{"compound": "Fe62Ti12B26 metallic glass (at.%)", "method": "DFT (r2SCAN)", "remark": "a learned potential made the glass", "density ρ [g/cm3]": 6.76}
{"compound": "beryllium titanate", "space_group": "R-3c, #167", "method": "r²SCAN+rVV10", "density ρ [g/cm3]": 3.88, "energy above the convex hull of competing phases [meV atom⁻¹]": 138, "atomisation energy per atom [eV per atom]": 6.57}
{"compound": "La4 N4 O1 Sr1", "space_group": "I4/mmm, #139", "method": "DFT (r2SCAN)", "density ρ [g/cm3]": 6.45, "energy above the convex hull of competing phases [meV atom⁻¹]": 16, "atomisation energy per atom [eV per atom]": 5.76}
{"compound": "Ho5Al4", "space_group": "P63/mcm", "method": "DFT (r2SCAN)", "density ρ [g/cm3]": 7.04, "energy above the convex hull of competing phases [meV atom⁻¹]": 67, "density of states at the Fermi energy [per eV per atom]": 0.76}
{"compound": "2H beta-gallium(II) selenide", "method": "DFT (r2SCAN)", "density ρ [g/cm3]": 4.80, "atomisation energy per atom [eV per atom]": 3.38, "expt.": "density 5.03 g/cm³ (hexagonal)"}
{"compound": "iron palladium", "space_group": "P2/m, #10", "method": "DFT (r2SCAN)", "density ρ [g/cm3]": 9.80, "energy above the convex hull of competing phases [meV atom⁻¹]": 47, "atomisation energy per atom [eV per atom]": 4.46, "density of states at the Fermi energy [per eV per atom]": 0.63}
{"compound": "Se3 Sn1 Te3 Zr2", "space_group": "P3m1, #156", "method": "rev-vdW-DF2", "density ρ [g/cm3]": 6.014, "nearest-neighbor distance averaged over all atoms [Å]": 2.786, "lattice constant a [Å]": 3.889, "lattice parameter c [Å]": 19.42, "average of the 6 shortest interatomic distances from the Zr site [Å]": 2.810}
{"compound": "Sc2HfTiIr4 intermetallic", "space_group": "Immm, #71", "method": "DFT (r2SCAN)", "density ρ [g/cm3]": 13.77, "atomisation energy per atom [eV per atom]": 6.97, "density of states at the Fermi energy [per eV per atom]": 0.45}
{"compound": "HP-bismuth trioxide", "method": "r²SCAN+rVV10", "density ρ [g/cm3]": 9.99, "energy above the convex hull of competing phases [meV atom⁻¹]": 27, "atomisation energy per atom [eV per atom]": 4.05, "expt.": "Bi2O3 (P21/c): cohesive energy 1735.6 kJ/mol, or 3.5977 eV per atom (298 K, enthalpy of atomisation at 298.15 K); Bi2O3 (α (bismite), P21/c): density 9.371 g/cm³ (298 K, X-ray density)"}
{"compound": "Ba8RhPd2 intermetallic", "space_group": "C2/m, #12", "method": "r²SCAN+rVV10", "density ρ [g/cm3]": 4.51}
{"compound": "BiThPaO6 (bismuth thorium protactinium oxide)", "space_group": "Imm2, #44", "method": "DFT (r2SCAN)", "density ρ [g/cm3]": 10.10, "energy above the convex hull of competing phases [meV atom⁻¹]": 12, "atomisation energy per atom [eV per atom]": 6.80}
{"compound": "AcCoC2", "space_group": "P41", "method": "DFT (r2SCAN)", "density ρ [g/cm3]": 8.86, "energy above the convex hull of competing phases [meV atom⁻¹]": 19, "atomisation energy per atom [eV per atom]": 6.05}
{"compound": "Au2 Ba1 Se4 Si1", "space_group": "I222, #23", "method": "r²SCAN+rVV10", "density ρ [g/cm3]": 6.74, "energy above the convex hull of competing phases [meV atom⁻¹]": 26, "atomisation energy per atom [eV per atom]": 4.03}
{"compound": "InAlTe2", "space_group": "I4/mcm", "method": "r²SCAN+rVV10", "density ρ [g/cm3]": 5.44, "energy above the convex hull of competing phases [meV atom⁻¹]": -10, "atomisation energy per atom [eV per atom]": 3.30}
{"compound": "amorphous Si82Na10Zr8 oxide", "method": "r²SCAN+rVV10", "remark": "a learned potential made the glass", "density ρ [g/cm3]": 2.472, "Young's modulus [GPa]": 68.512, "average cation coordination number": 4.244, "average bond distance [Å]": 1.783, "energy of formation ΔEf [eV per atom]": -2.977}
{"compound": "C3 N5 Y1", "space_group": "P21/c, #14", "method": "r²SCAN+rVV10", "density ρ [g/cm3]": 3.68, "energy above the convex hull of competing phases [meV atom⁻¹]": 5, "atomisation energy per atom [eV per atom]": 6.32}